First-principles data

With DFT (PBE), we obtain for B2 TiRu (Pm-3m) a conventional cell volume (2 atoms) of 29.20 Å³.

With r2SCAN meta-GGA, we obtain for Ni₂Pd₄As₃ (Amm2) a unit cell volume of 259.6 Å³ and a number of formula units Z of 2.

Calculations on TiW (Cmmm) with EAM (force field) yield a cell volume (Z = 2) of 67.16 Å³.

Calculations on InGa₃Se₄ (Cm) with r²SCAN+D3(BJ) yield a cell volume of 826.4 Å³, a number of atoms in the cell of 32 and a volume per atom of 25.82 Å³.